Computed values

DFT (r2SCAN) gives TlClO3 (R3m) an energy above hull of 174 meV/atom, a cohesive energy of 2.72 eV/atom, a density of 5.59 g/cm³ and a formation energy with spin-orbit coupling of -0.300 eV/atom. In experiments on it, the density is 5.5 g/cm³ (trigonal). In experiments on TlClO3 (phase not stated), the formation enthalpy is -0.278 eV/atom (298 K).
DFT (r2SCAN) gives CaMgTaN₃ (P2₁/m) an energy above hull of 62 meV/atom, a cohesive energy of 5.69 eV/atom, a density of 6.70 g/cm³ and a formation energy with spin-orbit coupling of -1.337 eV/atom.
DFT (r2SCAN) gives Na₂CuF₄ (P2₁/c) an energy above hull of 13 meV/atom, a cohesive energy of 3.87 eV/atom and a density of 3.49 g/cm³.
r²SCAN+rVV10 gives potassium hexabromohafnate (K₂HfBr₆) (P2₁/c) an energy above hull of 0.0 meV/atom, a cohesive energy of 3.76 eV/atom, a density of 4.24 g/cm³ and a formation energy with spin-orbit coupling of -1.823 eV/atom.
r²SCAN+U+rVV10 predicts that Rb₃Mo₂Br₉ (P6₃/mmc) has an energy above hull of 0.0 meV/atom and a density of 4.34 g/cm³.
DFT (r2SCAN) gives NaHI2O6 (C2/c) an energy above hull of 74 meV/atom, a cohesive energy of 2.94 eV/atom, a density of 3.81 g/cm³ and a formation energy with spin-orbit coupling of -0.635 eV/atom.
r²SCAN+U gives CuFe(PO4)2 (R3) an energy above hull of 89 meV/atom and a density of 3.64 g/cm³.
r²SCAN+rVV10 predicts that Rb₃SmY₂S₆ (C2/m) (remark: 4f levels left out) has an energy above hull of 1 meV/atom and a density of 3.93 g/cm³.
r²SCAN+U gives Na3Cu(NO3)(P2O7)·3H2O (P21/m) an energy above hull of 0.0 meV/atom and a density of 2.50 g/cm³.
r²SCAN+rVV10 predicts that C₁₀H₂₃NO₄ (P1̄) has an energy above hull of 107 meV/atom, a cohesive energy of 4.24 eV/atom and a density of 1.29 g/cm³.
r²SCAN+rVV10 predicts that C₁₈H₂₀CuN₂O₄ (P1̄) has an energy above hull of 229 meV/atom, a cohesive energy of 4.85 eV/atom and a density of 1.68 g/cm³.
r²SCAN+rVV10 gives C₁₃H₁₅Cl₂NO₃Ru (P1̄) an energy above hull of 167 meV/atom, a cohesive energy of 4.83 eV/atom and a density of 1.87 g/cm³.
DFT (r2SCAN) gives Y₂GeRuO₈ (C2) an energy above hull of 18 meV/atom, a cohesive energy of 5.87 eV/atom and a density of 5.62 g/cm³.
DFT (r2SCAN) gives K₃Na₂TiF₉ (P3̄m1) an energy above hull of 34 meV/atom, a cohesive energy of 4.42 eV/atom and a density of 2.78 g/cm³.
r²SCAN+rVV10 predicts that Ba2Sr4N3I3 (P-3m1) has an energy above hull of 7 meV/atom, a cohesive energy of 3.91 eV/atom, a density of 5.17 g/cm³ and a formation energy with spin-orbit coupling of -1.324 eV/atom.
DFT (r2SCAN) predicts that Na₃MnRh₂S₆ (C2/m) has an energy above hull of 27 meV/atom, a cohesive energy of 3.90 eV/atom and a density of 4.03 g/cm³.